DFT results

Q: What does rev-vdW-DF2 give for cubic BaSnO3 (space group Pm-3m)?
A: The unit cell volume is 71.30 Å³ and the number of formula units Z is 1.

Task: estimate the GFN1-xTB (tight binding) result for W6Mo (space group #12).
Answer: cell volume (Z = 2) 241.5 Å³ and volume per atom 17.25 Å³

Task: estimate the HISS result for VSi2 (space group Fddd).
Answer: unit-cell volume 292.1 Å³ and number of formula units Z 8

Q: What does PET-OMAD-S (machine-learned potential) give for Zn2CaAs2 (space group #164)?
A: The cell volume (Z = 1) is 101.8 Å³.